At the r2SCAN level, SrZn2Ga6 (P4/mmm) shows a Sr-4d N(E$_F$) per eV per Sr atom of 0.27, a Zn-3d N(E$_F$) per eV per Zn atom of 0.011, a Ga-4s N(E$_F$) per eV per Ga atom of 0.080 and a Ga-4p N(E$_F$) per eV per Ga atom of 0.27.

According to r2SCAN, Pd5AuIn2 (Pbam) has a Pd-4d N(E$_F$) per eV per Pd atom of 0.28, an Au-5d N(E$_F$) per eV per Au atom of 0.081, an In-5s N(E$_F$) per eV per In atom of 0.16 and an In-5p N(E$_F$) per eV per In atom of 0.17.

At the r2SCAN level, Ca$_3$Pd$_9$B$_2$Bi (P$\bar{3}$m1, No. 164) shows a Ca-3d N(E$_F$) per eV per Ca atom of 0.093, a Pd-4d N(E$_F$) per eV per Pd atom of 0.082, a B-2p N(E$_F$) per eV per B atom of 0.17, a Bi-6s N(E$_F$) per eV per Bi atom of 0.009 and a Bi-6p N(E$_F$) per eV per Bi atom of 0.20.

At the r2SCAN level, Zn$_2$AuBa$_2$ (C2/m, No. 12) shows a Ba-5d N(E$_F$) per eV per Ba atom of 1.02, an Au-5d N(E$_F$) per eV per Au atom of 0.046 and a Zn-3d N(E$_F$) per eV per Zn atom of 0.005.

According to r2SCAN, SrPt2Ga4 (Pnma) has a Sr-4d N(E$_F$) per eV per Sr atom of 0.37, a Pt-5d N(E$_F$) per eV per Pt atom of 0.22, a Ga-4s N(E$_F$) per eV per Ga atom of 0.068 and a Ga-4p N(E$_F$) per eV per Ga atom of 0.34.

At the r2SCAN level, RhNiSi (Pnma, No. 62) shows a Ni-3d N(E$_F$) per eV per Ni atom of 0.69, a Rh-4d N(E$_F$) per eV per Rh atom of 0.80 and a Si-3p N(E$_F$) per eV per Si atom of 0.28.

According to r2SCAN, InCu$_2$Ca$_8$ (C2/m, No. 12) has a Ca-3d N(E$_F$) per eV per Ca atom of 0.49, a Cu-3d N(E$_F$) per eV per Cu atom of 0.033, an In-5s N(E$_F$) per eV per In atom of 0.016 and an In-5p N(E$_F$) per eV per In atom of 0.67.

At the r2SCAN level, Au$_6$CuCr (P4/mmm, No. 123) shows a Cr-3d N(E$_F$) per eV per Cr atom of 0.25, a Cu-3d N(E$_F$) per eV per Cu atom of 0.047 and an Au-5d N(E$_F$) per eV per Au atom of 0.095.

According to r2SCAN, Zn$_4$Au$_3$MgY$_2$ (P$\bar{4}$m2, No. 115) has an Y-4d N(E$_F$) per eV per Y atom of 0.96, an Au-5d N(E$_F$) per eV per Au atom of 0.071 and a Zn-3d N(E$_F$) per eV per Zn atom of 0.008.

At the r2SCAN level, Sc6Se5 (C2/m) shows a Sc-3d N(E$_F$) per eV per Sc atom of 0.91 and a Se-4p N(E$_F$) per eV per Se atom of 0.049.

According to r2SCAN, Ni$_{13}$Sc$_4$C$_4$ (Cmmm, No. 65) has a Sc-3d N(E$_F$) per eV per Sc atom of 0.32, a Ni-3d N(E$_F$) per eV per Ni atom of 0.50 and a C-2p N(E$_F$) per eV per C atom of 0.21.

According to r2SCAN, LaCo4Ge6 (I-42m) has a La-5d N(E$_F$) per eV per La atom of 0.28, a La-4f N(E$_F$) per eV per La atom of 0.067, a Co-3d N(E$_F$) per eV per Co atom of 0.73, a Ge-4s N(E$_F$) per eV per Ge atom of 0.023 and a Ge-4p N(E$_F$) per eV per Ge atom of 0.23.

According to r2SCAN, Ca2Ga3Si (Cm) has a Ca-3d N(E$_F$) per eV per Ca atom of 0.35, a Ga-4s N(E$_F$) per eV per Ga atom of 0.067, a Ga-4p N(E$_F$) per eV per Ga atom of 0.23 and a Si-3p N(E$_F$) per eV per Si atom of 0.24.

According to r2SCAN, La2HfRh3As4 (P-4m2) has a La-5d N(E$_F$) per eV per La atom of 0.25, a La-4f N(E$_F$) per eV per La atom of 0.047, a Hf-5d N(E$_F$) per eV per Hf atom of 0.40, a Rh-4d N(E$_F$) per eV per Rh atom of 0.36, an As-4s N(E$_F$) per eV per As atom of 0.031 and an As-4p N(E$_F$) per eV per As atom of 0.13.

At the r2SCAN level, RhRuSc$_2$ (Fm$\bar{3}$m, No. 225) shows a Sc-3d N(E$_F$) per eV per Sc atom of 0.39, a Ru-4d N(E$_F$) per eV per Ru atom of 0.34 and a Rh-4d N(E$_F$) per eV per Rh atom of 0.20.

At the r2SCAN level, InZn$_2$Sc (Cmcm, No. 63) shows a Sc-3d N(E$_F$) per eV per Sc atom of 0.94, a Zn-3d N(E$_F$) per eV per Zn atom of 0.012, an In-5s N(E$_F$) per eV per In atom of 0.026 and an In-5p N(E$_F$) per eV per In atom of 0.41.